Calculated properties

- CoPtGeSi (space group Pmn21): DFT (PBEsol) compression modulus 186 GPa
- Mn8Ta3Hf (space group P3m1): MACE-MPA-0 (machine-learned potential) compression modulus 206 GPa